Computed values

## hexagonal barium cobaltite
r²SCAN results
volume of the conventional unit cell: 130.4 Å³
number of atoms in the cell: 10

## CdSrSc₄O₈ (P-31m, no. 162)
SCAN+rVV10 results
volume of the conventional unit cell (14 atoms): 226.5 Å³
volume per atom: 16.18 Å³

## Zr₄NiCo (I422, no. 97)
r²SCAN results
volume of the conventional unit cell: 218.6 Å³
number of atoms in the cell: 12
volume per atom: 18.22 Å³

## Co4CuC4 (P-3m1)
r²SCAN results
volume of the conventional unit cell (54 atoms): 554.6 Å³
volume per atom: 10.27 Å³

## B2 ZrRu (Pm-3m)
PET-OMat (a learned potential that was trained on PBE), at its own relaxed structure and not DFT's results
volume of the conventional unit cell (Z = 1): 35.00 Å³

## Cs₂RbSbF₆ (Fm-3m, no. 225)
HSE12s+SOC results
volume of the conventional unit cell: 923.1 Å³
number of formula units Z: 4
volume per atom: 23.08 Å³

## Ag₂MnNiF₇ (Imma, no. 74)
PBE+U results
volume of the conventional unit cell: 608.5 Å³
number of atoms in the cell: 44

## MgS (magnesium sulfide) (F-43m, no. 216)
GGA-PBE results
volume of the conventional unit cell: 185.2 Å³
number of formula units Z: 4

## SrPdCu₄ (P-6m2, no. 187)
r²SCAN results
volume of the conventional unit cell (Z = 1): 97.58 Å³

## Nb₂Mo₂CN₃ (P3m1, no. 156)
vdW-DF results
volume of the conventional unit cell (8 atoms): 87.64 Å³
volume per atom: 10.95 Å³

## Sc₂Cu₂In (P4/mbm, no. 127)
r²SCAN results
volume of the conventional unit cell: 179.0 Å³
number of formula units Z: 2

## SrCaSn₂O₆ (I-42m, no. 121)
rigid-ion Morse (force field) results
volume of the conventional unit cell: 258.9 Å³
number of formula units Z: 2

## C15 PuNi₂
MACE-MPA-0 (machine-learned potential) results
volume of the conventional unit cell: 362.8 Å³
number of atoms in the cell: 24
volume per atom: 15.12 Å³

## Sm₂SbO₂ (I4/mmm, no. 139)
GGA-PBEsol results
volume of the conventional unit cell: 202.1 Å³
number of atoms in the cell: 10

## KNiPaO₄ (Imma, no. 74)
r²SCAN+U results
volume of the conventional unit cell: 424.2 Å³
number of atoms in the cell: 28

## SnC₃Si₂₀ (P3m1, no. 156)
MACE-MPA-0 (machine-learned potential) results
volume of the conventional unit cell (Z = 1): 442.3 Å³